Computed values

| crystal | symmetry | theory | convex hull distance ΔE_hull [meV/atom] | crystal binding energy relative to isolated atoms [eV per atom] | DOS at the Fermi level [per eV per atom] | unrenormalised electronic heat capacity coefficient [mJ/(mol K²)] | crystallographic density D_x [g/cm³] |
|---|---|---|---|---|---|---|---|
| Ca₂Ni₁₂Si₇ | P6̄, no. 174 | r²SCAN | 24 | 4.98 | 0.57 | 28.6 | 6.15 |